First-principles data

When CdPtSbO6 in P-31c is calculated with r2SCAN, the number of 4d electrons per cadmium atom in filled states is 9.9, the EF-referenced center of mass of the occupied Cd 4d partial DOS is -6.45 eV, the number of 5d electrons per platinum atom in filled states is 7.4, the EF-referenced center of mass of the occupied Pt 5d partial DOS is -4.21 eV, the number of 5s electrons per antimony atom in filled states is 0.7 and the EF-referenced center of mass of the occupied Sb 5s partial DOS is -8.11 eV.

When SrZrTaIr2 in I-4m2 is calculated with r2SCAN, the number of 4d electrons per zirconium atom in filled states is 3.1, the EF-referenced center of mass of the occupied Zr 4d partial DOS is -2.59 eV, the number of 5d electrons per tantalum atom in filled states is 4.0, the EF-referenced center of mass of the occupied Ta 5d partial DOS is -2.40 eV, the number of 5d electrons per iridium atom in filled states is 8.0 and the EF-referenced center of mass of the occupied Ir 5d partial DOS is -3.21 eV.